formula	space group	theory	result
manganese zinc sulfide MnZnS2	P-4m2	r²SCAN+rVV10	unit cell volume (4 atoms) 78.94 Å³
Ca-Sn-Bi compound CaSn2Bi2	R-3m	r2SCAN meta-GGA	cell volume (hexagonal axes, Z = 3) 488.9 Å³